DFT results

r2SCAN+rVV10 gives tetragonal ordered Mg0.5Hg0.5Te (No. 115) a total magnetic moment per atom of 0.00 μB/atom.

r2SCAN gives tetragonal CuAuGa2Se4 (No. 121) an EFG V_zz (Cu) of -2.35 ×10²¹ V/m², an EFG asymmetry parameter η at the Cu site of 0.00, a magnitude of the Cu quadrupole coupling constant of 12.5 MHz, a highest pure quadrupole resonance frequency of copper of 6.26 MHz, an EFG V_zz (Ga) of 1.70 ×10²¹ V/m² and an EFG asymmetry parameter η at the Ga site of 0.00.

r2SCAN gives tetragonal Ta2CoRh (No. 123) a magnitude of the Co quadrupole coupling constant of 11.8 MHz, a highest pure quadrupole resonance frequency of cobalt of 2.54 MHz, an EFG V_zz (Rh) of 3.26 ×10²¹ V/m² and an EFG asymmetry parameter η at the Rh site of 0.00.

r2SCAN with HSE06 band edges gives beryllium replacing boron (Be_B) in tetragonal Sr3BN3 (No. 123) an acceptor level (-/0) above E_v of 0.03 eV and an acceptor level (-/0) below E_c of 1.30 eV.

LDA predicts that orthorhombic CoNi2 (No. 71) has a DOS within ~0.2 eV of E_F of 0.962 states/eV per atom, an average Fermi velocity of 3.038 10⁵ m/s, a spin polarisation near the Fermi level of -66.42 % and a largest local magnetic moment (spin contribution) of 1.637 Bohr magnetons.

r2SCAN+rVV10 predicts that the monoclinic La2SiO5(1 1 -1) surface (No. 15) has a surface energy γ of 1.09 J/m2.

LDA+SOC gives CsCl-type AgLi (No. 221) (cell parameters taken from AgZn) a DOS within ~0.2 eV of E_F of 0.291 states/eV per atom and an average Fermi velocity of 10.09 10⁵ m/s.

r2SCAN+rVV10 with HSE06 band edges gives cubic ScNi2(100) on top of SiO2(001) [I-42d] (remark: this method failed a lab check: a barrier's change between two metals on one substrate) a φ_Bn of 2.25 eV and a φ_Bp of 5.58 eV.

r2SCAN predicts that NaTmMo2O8 (I-4) has a NN Mo–O separation of 1.78 Å, a NN Tm–O separation of 2.34 Å and a NN Na–O separation of 2.44 Å.

PBEsol gives tetragonal PtAu2Zn (No. 123) (cell parameters taken from NiAu2Zn) a theoretical band gap E_g of 0.00 eV.

r2SCAN gives Ta6WAl (Pm-3) a compression modulus of 206 GPa.

r2SCAN + SOC gives tetragonal SrAgSeF (No. 129) an intrinsic carrier conc. (T = 900 K) of 7.3e+15 cm⁻³.

r2SCAN gives monoclinic Sc3Au2Al4 (No. 12) a volume of 18.4 A^3/atom.

r2SCAN+U gives triclinic Cr(SeO3)F (No. 2) (temperature: 600 K) a lattice component of thermal conductivity (κ_l) of 4.2 W/m-K, a κ_L (isotopically pure) of 4.2 W/m-K, a κ_L at 100 nm grain size of 3.3 W/m-K, a lattice thermal diffusivity of 1.4 mm²/s, a volumetric heat capacity at constant volume of 3.11 MJ/(m³ K) and a heat-capacity-weighted relative anharmonic linewidth (% of phonon frequency) of 3.6.

r2SCAN with HSE06 band edges predicts that manganese replacing germanium (Mn_Ge) in rutile GeO2 (under the most favorable growth conditions for the defect) has an E_f(q = 0, E_F = E_VBM) of -0.02 eV and an E_f(q = -1, E_F = E_VBM) of 3.18 eV.

HSE06 gives tetragonal CaFe2Si2N (No. 139) a heat of formation of -0.45 eV atom⁻¹.

r2SCAN+rVV10 gives monoclinic Mn2VSe6 (No. 12) (temperature: 300 K) (remark: metallic, and in good metals electrons carry most of the heat; the lattice part leaves out scattering by electrons, so may be too high) a phonon thermal conductivity along the a axis of 3.4 W/m-K, a lattice thermal conductivity along the b axis of 8.4 W/m-K and a lattice thermal conductivity along the c axis of 2.9 W/m-K.

r2SCAN predicts that tetragonal W2IrCu (No. 139) has a heat of formation of 0.16 eV atom⁻¹.

r2SCAN predicts that hexagonal Zr4InC2S (No. 187) has a real part of the dielectric constant at a wavelength of 633 nm of 1.5 and an ε″(633 nm) of 16.

r2SCAN+rVV10 predicts that rhombohedral K3In3SnS8 (No. 166) has a barycentre of the filled part of the Sn 5s band referenced to the valence band edge E_v of -7.14 eV, a per-atom electron population of the occupied Sn(5p) states of 2.0, a per-atom electron population of the occupied S(3p) states of 4.8 and a barycentre of the filled part of the S 3p band referenced to the valence band edge E_v of -1.65 eV.

r2SCAN + SOC gives tetragonal Zr2Ni2GaSb (No. 122) a spin splitting ΔE_VB of 6 meV, a conduction band spin-splitting energy of 0.00 meV and a conduction-band spin-splitting constant α of 0.09 eV Å.

r2SCAN predicts that monoclinic ordered PbSe0.5Te0.5 (No. 12) has a volume of 32.1 A^3/atom.

r2SCAN+rVV10 gives tetragonal RuO2(101) on orthorhombic NiGe(001), lattice match 2 an interfacial work of separation of 1.74 J/m2, a smallest cross-interface atomic separation of 1.80 Å and an interfacial contact potential of 0.736 eV.

r2SCAN gives a-Hf2Y2O7 on InGaAs2 (remark: a learned potential made the glass; this method failed its lab check) a density ρ of the insulating film of 7.044 g cm⁻³ and an ε_∞ of the gate dielectric of 3.930.